Computed values

SnSSe (P63mc), sheet, 2 layers by PBE+D3(BJ) -> energy of cleavage 0.36 J m⁻²
rhombohedral zinc(II) chloride (R-3m, #166), isolated sheet, 3 layers thick by rev-vdW-DF2 -> energy of cleavage 0.22 J m⁻²
rhombohedral La₂GeBr₂ (R-3m, #166), isolated sheet, 3 layers thick by PET-OMAD-S+D3(BJ) (machine-learned potential) -> energy of cleavage 0.39 J m⁻²
rhombohedral dibismuth tritelluride (R-3m, #166), isolated sheet, layer count 1 by PET-MAD-S 1.6+D3(BJ) (machine-learned potential) -> energy of cleavage 0.33 J m⁻²
monoclinic PbSnO₂ (P2₁/m, #11), isolated sheet, layer count 1 by rev-vdW-DF2 -> energy of cleavage 0.35 J m⁻²
SrZrTe6 (Amm2), sheet, 2 layers by PBE+D3(BJ) (remark: doubtful) -> energy of cleavage 0.56 J m⁻²
BiSb3Se2Te4 (Pm), sheet, 1 layer by PBE+D3(BJ) -> energy of cleavage 0.46 J m⁻²
NiSe (P4/nmm), sheet, 2 layers by LDA -> energy of cleavage 0.60 J m⁻²
rhombohedral GeSb₂Se₄ (R3m, #160), isolated sheet, layer count 1 by LDA -> energy of cleavage 0.34 J m⁻²
trigonal Zn₂PBr (P3m1, #156), isolated sheet, 4 layers thick by PBE+D3(BJ) -> energy of cleavage 0.33 J m⁻²
trigonal ordered In₀.₅Ga₀.₅Se (P3m1, #156), isolated sheet, 2 layers thick by LDA -> energy of cleavage 0.16 J m⁻²
Zr2SnPtS8 (C2/m), sheet, 2 layers by PBE+D3(BJ) -> energy of cleavage 0.35 J m⁻²
monoclinic LiBiCl₄ (C2/m, #12), isolated sheet, layer count 1 by PBE+D3(BJ) -> energy of cleavage 0.18 J m⁻²
triclinic Re₃S₄Cl (P-1, #2), isolated sheet, 2 layers thick by MACE-MPA-0+D3(BJ) (machine-learned potential) -> energy of cleavage 0.55 J m⁻²
rhombohedral ZnTiSb₂ (R3m, #160), isolated sheet, 2 layers thick by PET-OMat-S+D3(BJ) (machine-learned potential) -> energy of cleavage 0.63 J m⁻²
tetragonal stannic fluoride (I4/mmm, #139), isolated sheet, 2 layers thick by r2SCAN+D3(BJ) -> energy of cleavage 0.47 J m⁻²